DFT results

[HSE06] YSi3N5 (P212121): calculated smallest direct gap = 5.16 eV, calculated fundamental gap including spin–orbit effects = 5.14 eV
[r2SCAN+rVV10] Al₂CaCl₈ (I4₁/acd, #142): bulk modulus divided by modulus of rigidity = 5.24, v_l = 3.10 km s⁻¹, shear-wave speed c_s = 1.21 km s⁻¹, average elastic wave velocity v_m = 1.37 km s⁻¹, characteristic Debye temperature Θ = 134 K, minimum phonon thermal conductivity = 0.33 W/(m K)